Computed values

C₅H₃IN₂O₂ (space group P1), at 4 GPa | rVV10 (remark: doubtful) | average electron effective mass: 2.21 m0
wurtz-stannite Li₂CdSnS₄ | r²SCAN | average electron effective mass: 0.31 m0
strontium zirconium fluoride Sr₂ZrF₈ (space group I4̄2m) | r²SCAN | average electron effective mass: 7.90 m0
Cs₃K₃TeS₂Se₃ (space group R3) | HISS | average electron effective mass: 0.41 m0
ZnSiSb2 (space group Pna21) | r²SCAN | average electron effective mass: 0.31 m0
lead manganese indium chloride PbMnInCl₅ (space group C2/c) | r2SCAN+U+rVV10 | average electron effective mass: 1.10 m0
TiHf2O6 (space group P-31m) | TM (remark: doubtful) | average electron effective mass: 1.46 m0
AgZnF3 (space group R-3) | r²SCAN | average electron effective mass: 0.48 m0
GaSnIO6 (space group P312) | r²SCAN | average electron effective mass: 0.41 m0
β-zinc pyrovanadate (space group C2/m), -1.5% biaxial strain in the (001) plane | r²SCAN | average electron effective mass: 1.43 m0
β-cristobalite SiO2 (space group I-42d), -1.2% biaxial strain in the (100) plane | GLLB-SC | average electron effective mass: 0.60 m0; vs expt.: SiO2 (amorphous): electron mass = 0.5 m_e (film, tunnelling effective mass, thermally grown thin oxide, Fowler-Nordheim tunnelling)
Fr₃H₂I (space group P3̄m1) | r2SCAN+rVV10 | average electron effective mass: 0.45 m0
RaH2Cl4 (space group Fddd) | r2SCAN+rVV10 | average electron effective mass: 0.49 m0
Zn₃TeSe₂ (space group Cc) | r2SCAN+rVV10 | average electron effective mass: 0.13 m0
krypton (space group P6₃/mmc), +2% uniaxial strain along [1-100] | HSE06+D3 | average electron effective mass: 0.53 m0; vs expt.: unstrained Kr (solid, Fm-3m): electron mass = 0.5 m_e (from Wannier series of methyl iodide impurity, impurity absorption spectra)
GeBi2Te4 (space group R-3m), +2% biaxial strain in the (10-10) plane, other dimensions held | TASK | average electron effective mass: 0.17 m0